Simulation summary

compound & space group & theory & remark & magnetic moment [μB/formula unit] \\
\hline
MnMoO4 & R-3 & r2SCAN+U+rVV10 & - & 0.00 \\
Hg₂PdTi & P4/mmm, tetragonal & r2SCAN & not the ground state & 1.97 \\
Ti₃O₄ & I4/mmm, tetragonal & r2SCAN & - & 0.00 \\
PdTa₆Po & Cmcm, orthorhombic & r2SCAN & - & 0.00 \\
BiO₄N & Aem2, orthorhombic & r2SCAN & - & 0.00 \\
MnCu₂TeO₆ & R3, rhombohedral & r2SCAN+U & - & 3.0 \\
Pa₃CeSe₈ & R3̄m, rhombohedral & r2SCAN+rVV10 & - & 3.0 \\
RuGaBa₂O₆ & Fm3̄m, cubic & r2SCAN & - & 0.00 \\
NiLa₃N & Pnma, orthorhombic & r2SCAN & - & 0.00 \\
MgPtAu4Sc2O8 & C2/m & r2SCAN & - & 0.00 \\
Ag2MgF4 & I4/mmm & r2SCAN & - & 0.00 \\
YbLaSe₃ & Cmcm, orthorhombic & r2SCAN+rVV10 & - & 0.00 \\
CaNaHO & Pm, monoclinic & r2SCAN+rVV10 & - & 0.00 \\
MnSr₄P₄ & P4₂/nmc, tetragonal & r2SCAN+rVV10 & - & 3.00 \\
Rb2SiCl6 & Fm-3m & r2SCAN+rVV10 & - & 0.00 \\
FePt2Ge & Fm-3m & PBEsol & another spin order may be lower & 3.16 \\